Simulation summary

phonons alone in PBEsol, at 300 K predicts that B2 TiRu has an electron mean free path at room temperature of 34.7 nm.
phonons alone in r²SCAN, at 300 K predicts that Zr5Pb3O (No. 193) has an electron mean free path at room temperature of 2.6 nm.
phonons alone in r²SCAN, at 300 K gives RaPd2P2 (No. 123) an electron mean free path at room temperature of 12.2 nm.
phonons alone in PBEsol, at 300 K gives LuCdIn2 (No. 123) an electron mean free path at room temperature of 16.6 nm.
phonons alone in PBEsol, at 300 K gives ZrCuSi (No. 129) an electron mean free path at room temperature of 12.0 nm.
phonons alone in PBEsol, at 300 K predicts that BaAg2GeAs (I4mm) has an electron mean free path at room temperature of 10.5 nm.
phonons alone in PBEsol, at 300 K gives B2 CaCd an electron mean free path at room temperature of 10.0 nm.
phonons alone in PBEsol, at 300 K predicts that ScNiZnAl (No. 216) has an electron mean free path at room temperature of 6.1 nm.